Simulation summary

Within DFT-HSE06, SrZrTi2O7 (space group C2) is found to have a unit-cell volume (Z = 2) of 323.5 Å³.